Calculated properties

Crystal  Space group  Theory  Remark  Result
Mo2Rh3Ni  P-6m2  PBEsol  -  unit cell volume (Z = 1) 81.95 Å³
AlInMgSe4  I-4  r²SCAN  -  unit cell volume 384.8 Å³; number of atoms in the cell 14
YTlS2  P63/mmc  HSE06  -  conventional cell volume 209.9 Å³; number of atoms in the cell 8
Si4GeC3  P-43m  PBE+D2  -  volume of the conventional unit cell (8 atoms) 100.7 Å³
NbSe2  I41/a  MACE-MPA-0 (machine-learned potential)  doubtful  unit cell volume (96 atoms) 2287 Å³
Al2GaInN4  Cm  PBE  -  unit cell volume 197.2 Å³; number of atoms in the cell 16; volume per atom 12.33 Å³
TaBiSn2O6  P4/mmm  MACE-MPA-0 (machine-learned potential)  -  cell volume V (10 atoms) 154.4 Å³; volume per atom 15.44 Å³
Sn2Mn  I4/mcm  PBEsol  -  cell volume 225.1 Å³; number of atoms in the cell 12
Sn2AlLiO6  R3  r²SCAN  -  unit cell volume (hexagonal axes, Z = 3) 316.8 Å³
Sn2ScKO6  Amm2  r²SCAN  -  unit cell volume 265.6 Å³; number of atoms in the cell 20
RuCrSr2O6  P63mc  r²SCAN  -  unit-cell volume 245.8 Å³; number of atoms in the cell 20
Bi3La6PS2  C2/m  HSE06  -  volume of the unit cell (Z = 2) 742.8 Å³
BiSmO  P4/nmm  r²SCAN  -  unit cell volume 136.7 Å³; number of formula units Z 2
Ba4P2O  Cmce  r²SCAN+SOC  -  unit-cell volume (28 atoms) 893.1 Å³
PdNa2I6  I4/mmm  r²SCAN  -  conventional cell volume (18 atoms) 670.0 Å³
Sc2YAs  Cmcm  r²SCAN  -  unit cell volume (16 atoms) 374.4 Å³